When Ti3MoZn2 intermetallic in Cmmm is calculated with r²SCAN, the Ti–Mo nearest-neighbor distance is 2.66 Å and the Ti–Zn nearest-neighbor distance is 2.71 Å.
We ran PBEsol on Sn_In (site 2 of 2) in indium aluminum arsenide (In3AlAs4) in R-3m (1-in-12 replacement) and found that its substitution energy E_sub is -0.10 eV.
When KZn(HPO4)(H2PO4)·H2O in P-1 is calculated with r²SCAN, the Zn quadrupolar coupling magnitude is 7.58 MHz and the max. NQR freq. (Zn) is 2.05 MHz.
We ran r²SCAN on Sr3Zn9Ga2 intermetallic in Immm and found that its plasma frequency is 4.36 eV, its Fermi velocity vF (rms) is 6.03 ×10⁵ m/s, its resistivity–mean free path product (ρλ) is 17.2 ×10⁻¹⁶ Ω m², its minimum plasma frequency is 3.85 eV, its highest plasma frequency ωp in any direction is 4.93 eV and its product of resistivity and electron mean free path along the most favourable axis is 13.1 ×10⁻¹⁶ Ω m².
When Au2HfTe3 in C2/m is calculated with r²SCAN+rVV10, the convex hull distance ΔE_hull is 45 meV atom⁻¹, the cohesive energy per atom is 4.11 eV per atom, the D_calc is 9.87 g/cm3 and the SOC-corrected formation energy is -0.465 eV per atom.
When the Mo(110)/α-silicon nitride-type Si3N4(10−10) interface is calculated with r²SCAN+rVV10 with HSE06 band edges, the n-type Schottky barrier height is 3.56 eV.
We ran r²SCAN on lithium barium aluminum silicide (LiBa2AlSi2) in Ibam and found that its optical reflectivity R at 450 nm is 48 %, its optical reflectivity R at 550 nm is 46 %, its optical reflectivity R at 633 nm is 45 % and its optical reflectivity R at 650 nm is 45 %.
When the (31-1) face of silver titanium oxide (Ag2TiO3) in C2/c (a half-occupied layer of O termination above a half-occupied layer of O and Ag, from the bulk band edges) is calculated with HSE06, the surface electron affinity (EA) is 4.28 eV.
We ran r²SCAN on BaSO4 in Pnma and found that its ε(0) is 10.6. When it is measured, the static permittivity is 7.3 (barite, powder, mineral filler grade).
We ran HSE06+SOC on the interface of Ge1−xSnx (x = 0.03125) with Si1−xGex (x = 0.65625) on Ge(001) and found that its conduction-band offset (Si0.34375Ge0.65625 minus Ge0.96875Sn0.03125) is -0.145 eV, its valence-band offset (Ge0.96875Sn0.03125 minus Si0.34375Ge0.65625) is 0.269 eV, its computed energy gap of Ge0.96875Sn0.03125 is 0.614 eV and its computed energy gap of Si0.34375Ge0.65625 is 0.737 eV.
When silver neptunium oxide (Ag3NpO4) in Fmmm is calculated with PBEsol (remark: doubtful), the density of states within about 0.4 eV of the Fermi energy is 0.485 states/eV per atom and the spin polarization near EF is 83.79 %.
We ran r²SCAN shifted to the HSE06 gap on AgKGeF6 in P312 and found that its zero-frequency electronic refractive index is 1.42, its electronic part of the relative permittivity (εel) is 2.00, its n(589 nm) is 1.42, its birefringence Δn at long wavelengths is 0.011, its birefringence at a wavelength of 589 nm is 0.011 and its Abbe no. is 84.
We ran r²SCAN+rVV10 on C17H15N2O2 in Cc and found that its density of states effective mass for electrons is 8.0 m_e, its electron effective density of states (Nc) at 300 K is 5.6e+20 per cm³, its splitting between the lowest CB and the next like-spin CB is 0.00 eV, its energy distance to the bottom of the conduction band of opposite spin is 1.28 eV, its valence-band hole effective mass is 15 m_e and its effective hole mass for density of states calculations is 4.9 m_e.
When Mg14ZnNiO16 in P4/mmm (at 600 K) is calculated with r²SCAN+U, the median mean free path Λ of thermal energy carriers is 69 nm, the median vg of heat-carrying phonons is 5.8 km/s and the median τph (heat carriers) is 13 ps.
We ran r²SCAN on niobium indium boride (Nb3InB2) in P6_3/mmc and found that its bulk resistivity times mean free path along the axis where the product is largest is 38.2 ×10⁻¹⁶ Ω m².
When O3-type CrKO2 is calculated with r²SCAN+SOC, the m_orb(Cr) for M ∥ a is -0.023 μB.
When iron cobalt germanide (Fe2Co3Ge) in P-3m1 is calculated with r²SCAN, the stiffness coefficient c11 is 368 GPa, the stiffness coefficient c12 is 129 GPa, the stiffness coefficient c13 is 105 GPa, the stiffness coefficient c33 is 383 GPa, the stiffness coefficient c44 is 94.4 GPa and the stiffness coefficient c14 is 32.4 GPa.
When quadruple perovskite V4Cu3NaO12 is calculated with r²SCAN, the B/G is 1.88, the longitudinal sound velocity is 8.69 km/s, the transverse sound velocity is 4.85 km/s, the Debye velocity is 5.40 km/s, the Debye temperature TD is 761 K and the minimum lattice thermal conductivity κ_min is 2.3 W m⁻¹ K⁻¹.
When Ni6GaSn in P4/mmm is calculated with r²SCAN, the plasma frequency is 2.30 eV, the Fermi velocity vF (rms) is 2.49 ×10⁵ m/s, the resistivity–mean free path product (ρλ) is 26.0 ×10⁻¹⁶ Ω m², the minimum plasma frequency is 1.97 eV, the highest plasma frequency ωp in any direction is 2.45 eV and the product of resistivity and electron mean free path along the most favourable axis is 21.9 ×10⁻¹⁶ Ω m².
When RhPd2Pt6 intermetallic in C2/m is calculated with r²SCAN, the mean Bader effective charge QB of Rh is 0.25 e, the mean Bader effective charge QB of Pd is 0.09 e and the mean Bader effective charge QB of Pt is -0.07 e.
We ran HSE06+SOC on mobile holes (h⁺) in thallium tungsten oxide (Tl2WO4) in P-3m1 and found that its S at carrier concentration 1e+18 cm⁻³ and T = 600 K is 743 uV/K, its S at carrier concentration 1e+19 cm⁻³ and T = 600 K is 545 uV/K, its S at carrier concentration 1e+20 cm⁻³ and T = 600 K is 346 uV/K and its S at carrier concentration 1e+21 cm⁻³ and T = 600 K is 144 uV/K.
We ran r²SCAN+rVV10 on Cmcm V2B3(010) on a Cmce Ta3I7(001) substrate and found that its shortest interfacial contact distance is 2.65 Å and its interface dipole Δ is -0.58 eV.
We ran HSE06 on ZrV2O6 in Cm and found that its computed min. direct gap is 2.78 eV.
We ran r²SCAN+rVV10 on LaBaSb2Te6 in P2_1/c and found that its convex hull distance ΔE_hull is 0.0 meV atom⁻¹, its cohesive energy per atom is 3.70 eV per atom, its D_calc is 6.30 g/cm3 and its SOC-corrected formation energy is -0.988 eV per atom.
When Tl2PtC4N4 in P2_1/c is calculated with r²SCAN, the number of electrons in occupied 6s states per Tl atom is 1.9, the centre of gravity of the occupied Tl 6s states with respect to the top of the valence band is -2.57 eV, the number of electrons in occupied 6p states per Tl atom is 0.6, the centre of gravity of the occupied Tl 6p states with respect to the top of the valence band is -3.08 eV, the number of electrons in occupied 5d states per Pt atom is 8.5 and the centre of gravity of the occupied Pt 5d states with respect to the top of the valence band is -2.93 eV.
When I-42d AgAlSe2(101) on F-43m CdSe(110) is calculated with r²SCAN+rVV10 with HSE06 band edges, the valence-band offset (AgAlSe2 minus CdSe) is 0.0752 eV and the conduction-band offset (AgAlSe2 minus CdSe) is 0.997 eV.
When V_O in silver bismuth oxide (Ag25Bi3O18) in P-3 (6g position (0.08, 0.17, 0.7), host decomposition products as atomic reservoirs) is calculated with r²SCAN with HSE06 band edges (remark: further charges may be stable; From another starting structure this defect rearranged the whole cell, so a lower form exists, its energies are upper limits, and its levels may be wrong), the formation energy at the VBM for charge state 0 is 0.68 eV.
When F_O in strontium rhodium tantalum oxide (Sr2RhTaO6) in I4/m (site multiplicity 8, Wyckoff letter h, frac. coords 0.22 0.29 0) is calculated with r²SCAN with HSE06 band edges (remark: further charges may be stable), the number of unpaired electrons per defect of charge +1 is 0.00 and the number of unpaired electrons per defect of charge 0 is 1.
When vanadium aluminum carbide (V5AlC2) in Immm is calculated with r²SCAN, the 3d-projected local density of states at the Fermi level per eV per vanadium atom is 0.67, the 3p-projected local density of states at the Fermi level per eV per aluminum atom is 0.10 and the 2p-projected local density of states at the Fermi level per eV per carbon atom is 0.059.
We ran r²SCAN+rVV10 on FeCo4Ga3 in P4/mmm and found that its density of states within about 0.4 eV of the Fermi energy is 0.386 states/eV per atom and its highest spin moment of any atom is 3.055 μB.
We ran HSE06 on the (011) face of strontium zinc fluoride (Sr2ZnF6) in Cmce (a half-occupied layer of Sr termination above 3 F, a half-occupied layer of Sr, ZnF4 (out of Zn2F6) and 2 Sr, from the bulk band edges) and found that its surface electron affinity (EA) is -0.55 eV.
We ran r²SCAN on Rh2PtBi4 in Fdd2 and found that its average QTAIM atomic volume of Rh is 20.0 Å3, its average QTAIM atomic volume of Pt is 21.7 Å3 and its average QTAIM atomic volume of Bi is 26.1 Å3.